Computed values

SrSn$_{2}$Se$_{5}$ (strontium tin selenide) in Pccn, #56 was studied in r²SCAN, where its unit cell volume (Z = 4) equals 903.0 Å³. cubic perovskite TlNiF3 in Pm-3m was studied in PBEsol+U, where its unit cell volume (5 atoms) equals 67.80 Å³. intermetallic Sc$_{6}$Rh$_{5}$ in I4/mmm, #139 was studied in r²SCAN, where its unit cell volume (22 atoms) equals 379.1 Å³. Within r2SCAN+rVV10, BaPbBr$_{4}$ (barium lead bromide) in I4$_{1}$/amd, #141 is found to have a unit cell volume of 839.5 Å³ and a number of atoms in the cell of 24. zinc-blende niobium nitride in F$\bar{4}$3m, #216 was studied in GGA-PBEsol, where its unit cell volume equals 105.1 Å³ and its number of formula units Z equals 4. GeSi$_{5}$ in C2/m, #12 was studied in PET-OMat-S (machine-learned potential), where its unit cell volume equals 501.2 Å³ and its number of formula units Z equals 4. YInMn$_{2}$O$_{7}$ (yttrium indium manganese oxide) in Imma, #74 was studied in r2SCAN+rVV10, where its unit cell volume (Z = 4) equals 469.0 Å³. intermetallic YZn$_{2}$Ga$_{2}$ in I4/mmm, #139 was studied in r²SCAN, where its unit cell volume (Z = 2) equals 179.3 Å³. NbO2Br in Cmcm was studied in r2SCAN+rVV10, where its unit cell volume equals 273.8 Å³ and its number of atoms in the cell equals 16. Within GGA-PBEsol, intermetallic LaScCd$_{2}$In$_{2}$ in P3m1, #156 is found to have a unit cell volume of 146.6 Å³ and a number of formula units Z of 1. Within HSE, Zr3HfCN3 in P4/mmm is found to have a unit cell volume of 96.24 Å³ and a number of atoms in the cell of 8. In$_{4}$SbS$_{8}$ in Cm, #8 was studied in r²SCAN, where its unit cell volume (Z = 2) equals 722.8 Å³. Within GGA-PBEsol, Sc$_{2}$PSe in Pmmn, #59 is found to have a unit cell volume (8 atoms) of 151.3 Å³. K$_{2}$GeCl$_{6}$ in I4/m, #87 was studied in GGA-PBEsol, where its unit cell volume (Z = 2) equals 458.3 Å³. Ti$_{2}$RbO$_{4}$F in Pna2$_{1}$, #33 was studied in HSE, where its unit cell volume (Z = 8) equals 1025 Å³. CsY2Ag3Te5 in Cmcm was studied in r²SCAN, where its unit cell volume equals 1396 Å³ and its number of formula units Z equals 4.